1. Cd4Sb2S (I4/mmm): DFT (PBEsol) unit cell volume 373.2 Å³, number of atoms in the cell 14, volume per atom 26.65 Å³
2. Co2ClF3 (P2/m): r2SCAN+U+rVV10 unit cell volume 990.0 Å³, number of formula units Z 12
3. HgIn4S3 (P2/c): r2SCAN meta-GGA unit cell volume (Z = 2) 380.2 Å³
4. CF7NO (R3m): r2SCAN+rVV10 unit cell volume (hexagonal axes, 30 atoms) 405.9 Å³
5. Nb5TaAsP5 (Cm): DFT (PBEsol) volume of the unit cell 379.1 Å³, number of atoms in the cell 24
6. TiZr2Zn3N6 (P31m): r2SCAN+D3(BJ)-ATM unit cell volume (12 atoms) 140.1 Å³
7. Rh3MgSi7 (R-3c): r2SCAN meta-GGA unit cell volume (hexagonal axes, 66 atoms) 966.9 Å³
8. SnSe2 (tin diselenide) (R-3m): vdW-DF2 unit cell volume (hexagonal axes) 274.8 Å³, number of formula units Z 3
9. AlGaTi2 (Pmmm): DFT (PBE) volume of the unit cell (4 atoms) 64.05 Å³
10. SnCaS2 (P21/c): r2SCAN meta-GGA cell volume 388.2 Å³, number of atoms in the cell 16
11. InScS2 (P63/mmc): HSE03 conventional cell volume (8 atoms) 181.0 Å³
12. MgTiGa6 (P4/mmm): MACE-MPA-0 (machine-learned potential) unit cell volume 135.7 Å³, number of atoms in the cell 8, volume per atom 16.96 Å³
13. Hg4Ba3Ge2 (C2/m): DFT (PBEsol) unit cell volume 533.7 Å³, number of atoms in the cell 18
14. IrCo2Mn (P4/nmm): r2SCAN meta-GGA cell volume V (Z = 4) 198.1 Å³, volume per atom 12.38 Å³
15. WRuCo (P63/mmc): DFT (PBEsol) conventional cell volume (Z = 2) 77.79 Å³, volume per atom 12.96 Å³
16. InScO3 (R3c): DFT (PBE) cell volume V (hexagonal axes, Z = 6) 378.9 Å³, volume per atom 12.63 Å³
17. Cu2InGaO4 (P-3m1): MACE-MPA-0 (machine-learned potential) unit cell volume 103.6 Å³, number of formula units Z 1
18. YSbTe (P4/nmm): r2SCAN+rVV10 unit cell volume (6 atoms) 167.5 Å³, volume per atom 27.92 Å³
19. inverse perovskite lithium barium hydride: SevenNet-0 (machine-learned potential) unit cell volume 64.41 Å³, number of formula units Z 1, volume per atom 12.88 Å³
20. Zr3Mg2N5 (Cmmm): r2SCAN meta-GGA conventional cell volume (Z = 4) 460.0 Å³
21. RuKCs2H6 (Fm-3m): DFT (PBEsol) volume of the conventional unit cell (40 atoms) 681.8 Å³
22. Sc2ZnO4 (R3m): r2SCAN+D3(BJ) unit cell volume (hexagonal axes) 254.3 Å³, number of formula units Z 3
23. ZnNiCoTi (F-43m): r2SCAN meta-GGA conventional cell volume (16 atoms) 197.0 Å³
24. Zn2SO (P3m1): DFT (PBE) cell volume 64.90 Å³, number of formula units Z 1
25. CdZn3O4 (Cm): DFT (PBEsol) cell volume V 411.4 Å³, number of formula units Z 4, volume per atom 12.86 Å³
26. AlGaAsN (R3m): r2SCAN meta-GGA unit-cell volume (hexagonal axes) 391.7 Å³, number of atoms in the cell 24
27. Ga2Ag (Fm-3m): r2SCAN meta-GGA unit cell volume 231.8 Å³, number of atoms in the cell 12, volume per atom 19.32 Å³
28. V3Na2S6Te (P-62m): DFT (PBEsol) volume of the unit cell 218.6 Å³, number of atoms in the cell 12
29. NdSb (neodymium antimonide) (P4/mmm): r2SCAN+rVV10 volume of the unit cell (Z = 1) 57.28 Å³
30. ScFeO3 (Pnma): r2SCAN meta-GGA unit cell volume (Z = 4) 204.6 Å³
31. K4ICl7 (P1): r2SCAN meta-GGA unit cell volume (12 atoms) 415.5 Å³, volume per atom 34.62 Å³
32. Al2CuLiSe4 (I-42m): HSE06 hybrid DFT conventional cell volume (Z = 2) 356.0 Å³